| crystal | symmetry | method | volumetric mass density [g/cc] | energy relative to competing phases [meV per atom] | E_coh [eV atom⁻¹] | DOS at the Fermi level [per eV per atom] |
|---|---|---|---|---|---|---|
| Ba2Sb2HCl | Pm | r²SCAN+rVV10 | 5.14 | 109 | 3.58 | 0.02 |